Computed values

formula	space group	theory	conventional cell volume [Å³]	number of atoms in the cell	volume per atom [Å³]
CuBiTe3	Cmc21	r2SCAN	647.5	20	32.38